Simulation summary

Task: estimate the r²SCAN+rVV10 result for GdGe15Te31I (space group P1).
Answer: formation energy -0.1 eV/atom

Q: What does DFT-r2SCAN give for Pd8Au2In (space group C2/m)?
A: The interband part of Im ε(ω) at a photon energy of 0.5 eV is 87, the interband part of Im ε(ω) at a photon energy of 0.75 eV is 70, the interband part of Im ε(ω) at a photon energy of 1 eV is 46, the interband part of Im ε(ω) at a photon energy of 1.25 eV is 34, the interband part of Im ε(ω) at a photon energy of 1.5 eV is 26 and the interband part of Im ε(ω) at a photon energy of 2 eV is 17.

Q: What does r²SCAN+D4 give for CsMgAuSeS (space group C2/m) (remark: doubtful)?
A: The directional harmonic mean hole mass ⟨1/mh*⟩⁻¹ is 0.541 m0.

Task: estimate the DFT-r2SCAN result for the (101) surface of AgCu2SbSe4 (space group I-42m) (half a plane of Ag termination above Se).
Answer: outward relaxation of surface Ag atoms relative to the slab center -1.14 Å

Task: estimate the r²SCAN+D3(BJ) result for BaSr2Ca2O5 (space group C2/m).
Answer: average ε∞ 3.641 and polarization-averaged long-wavelength refractive index 1.908

Q: What does r²SCAN+U give for K3CrBrF6 (space group Pbam)?
A: The minimum chromium–fluorine bond distance d_min is 1.82 Å, the minimum potassium–fluorine bond distance d_min is 2.82 Å and the minimum potassium–bromine bond distance d_min is 3.03 Å.

Task: estimate the PBEsol+DMFT result for K3MnH5 (space group I4/mcm) (remark: not the ground state).
Answer: largest long-lived d-shell local moment in the paramagnetic state 4.694 μB and maximum short-time (τ = 0) d-shell moment 4.728 μB

Task: estimate the derived from the RPA on the volume (on r²SCAN's orbitals) result for ZrCuSiAs (space group P4/nmm).
Answer: density (RPA) 6.62 g/cm³

Task: estimate the DFT-r2SCAN result for La3Rh8Bi (space group R3m).
Answer: Bi 6s PDOS per atom integrated over occupied states 1.7, mean energy of the filled bismuth 6s states measured from the Fermi level -11.26 eV, Bi 6p PDOS per atom integrated over occupied states 2.9 and mean energy of the filled bismuth 6p states measured from the Fermi level -4.05 eV

Task: estimate the DFT-r2SCAN result for MgPH (space group C2).
Answer: energy above the ground-state hull 27 meV per atom, cohesive energy of the solid 2.93 eV/atom and density ρ 1.80 g/cm³

Task: estimate the DFT-r2SCAN result for Sc3MgN (space group Pm-3m).
Answer: scandium phonon band centre 202 cm-1, magnesium phonon band centre 241 cm-1 and nitrogen phonon band centre 395 cm-1

Q: What does DFT (LDA) give for GeTiS2Te2 (space group P-3m1)?
A: The density of electronic states g(E) within roughly 0.2 eV on either side of the Fermi level is 0.369 states/eV per atom.

Q: What does DFT-r2SCAN give for NbCoNiRh (space group Pmmm)?
A: The magnetization is 0.19 T and the spin polarisation P(EF) is -75 %.

Q: What does r²SCAN+U give for MgFe2Mo2O8Cl2 (space group C2/m)?
A: The mean combined spin moment of each Fe atom and the polarization it induces is 4 μB.

Task: estimate the DFT-r2SCAN result for SrLa2AlC (space group P4/mmm) (using the SrLa2AlO cell parameters).
Answer: average distance from each atom to its closest neighbor 2.744 Å and average C-site bond length (6 nearest neighbors) 2.535 Å

Q: What does DFT-r2SCAN give for ZrRh4Zn2Ge (space group P4/mmm)?
A: The absorption cross section per unit volume of a small sphere in water from 400 to 700 nm is 11 μm²/μm³ and the absorption cross section per unit volume of a small sphere in water from 700 to 1350 nm is 4.3 μm²/μm³.